{"compound": "kesterite SnZnAg2Te4", "system": "tin vacancy (V_Sn)", "method": "r2SCAN+rVV10 with HSE06 band edges", "remark": "further charges may be stable", "transition level above valence band (+2/0) [eV]": 0.15, "transition level below conduction band (+2/0) [eV]": 0.73, "transition level above valence band (0/-1) [eV]": 0.58, "transition level below conduction band (0/-1) [eV]": 0.30, "transition level above valence band (-1/-2) [eV]": 0.74, "transition level below conduction band (-1/-2) [eV]": 0.14}
{"compound": "Zr2Se3S", "space_group": "Pmn21", "system": "S vacancy", "method": "DD-RSH-CAM", "remark": "further charges may be stable", "transition level above valence band (+2/+1) [eV]": 0.96, "transition level below conduction band (+2/+1) [eV]": 0.30}
{"compound": "Pt3MgO6", "space_group": "Cmmm", "system": "magnesium vacancy (V_Mg)", "method": "HSE06", "remark": "further charges may be stable", "transition level above valence band (0/-1) [eV]": 0.06, "transition level below conduction band (0/-1) [eV]": 1.28, "transition level above valence band (-1/-2) [eV]": 0.23, "transition level below conduction band (-1/-2) [eV]": 1.10}
{"compound": "antifluorite sodium selenide", "system": "chlorine-on-selenium substitution (Cl_Se)", "method": "r2SCAN+rVV10 with HSE06 band edges", "transition level above valence band (+1/0) [eV]": 2.96, "transition level below conduction band (+1/0) [eV]": 0.09}
{"compound": "HgLiCsS2", "space_group": "Cmme", "system": "mercury on the cesium site (Hg_Cs)", "method": "HSE06", "transition level above valence band (+1/-1) [eV]": 1.24, "transition level below conduction band (+1/-1) [eV]": 2.25}
{"compound": "ordered MoSe0.5S1.5", "space_group": "P3m1", "system": "niobium-on-molybdenum substitution (Nb_Mo), 1a site at (0, 0, 0)", "method": "r2SCAN+rVV10 with HSE06 band edges", "transition level above valence band (0/-1) [eV]": 0.09, "transition level below conduction band (0/-1) [eV]": 1.08}
{"compound": "InBiS3", "space_group": "P21/m", "system": "magnesium-on-indium substitution (Mg_In)", "method": "r2SCAN+rVV10 with HSE06 band edges", "transition level above valence band (+1/-1) [eV]": 0.29, "transition level below conduction band (+1/-1) [eV]": 1.68}
{"compound": "Bi4(P2Se6)3", "space_group": "P-1", "system": "Cl on Se's site, site 2i at 0.17 0.78 0.3", "method": "HSE06", "transition level above valence band (+1/-1) [eV]": 1.53, "transition level below conduction band (+1/-1) [eV]": 0.52}